Computed values

## tetragonal FeBeB in P4/nmm
r²SCAN results
volume of the conventional unit cell (Z = 2): 46.20 Å³

## ScZrCoSi2 in C2/m
r²SCAN results
volume of the unit cell (20 atoms): 318.0 Å³

## tetragonal IrNi₂Ge₂Si in P4mm
vdW-DF-cx results
unit cell volume: 82.89 Å³
number of formula units Z: 1
volume per atom: 13.82 Å³

## orthorhombic Sr₂Au₂ZnSi₅ in Amm2
r²SCAN results
unit-cell volume: 394.4 Å³
number of atoms in the cell: 20
volume per atom: 19.72 Å³

## monoclinic SrCaRu₂O₆ in C2/m
GGA-PBEsol results
conventional cell volume (40 atoms): 454.3 Å³

## orthorhombic BaHo₂CuO₅ in Pnma
LDA results
conventional cell volume (36 atoms): 459.7 Å³

## tetragonal Hf₄W in I4/m
MACE-MPA-0 (machine-learned potential) results
unit cell volume: 209.6 Å³
number of formula units Z: 2

## orthorhombic BaTiO₃ (BTO) in Amm2
PET-OMAD-S (machine-learned potential) results
unit cell volume: 127.7 Å³
number of formula units Z: 2

## Sr2CaIn4O9 in R32
GGA-PBEsol results
unit-cell volume (hexagonal axes): 691.8 Å³
number of atoms in the cell: 48

## monoclinic LiSi₈As₃ in P2₁/m
r²SCAN results
volume of the unit cell: 523.9 Å³
number of formula units Z: 2
volume per atom: 21.83 Å³

## hexagonal BaPt₂Al in P6₃/mmc
r²SCAN results
cell volume (Z = 2): 189.0 Å³

## orthorhombic CrSi₂ (chromium disilicide) in Fddd
r²SCAN results
unit cell volume: 277.5 Å³
number of formula units Z: 8
volume per atom: 11.56 Å³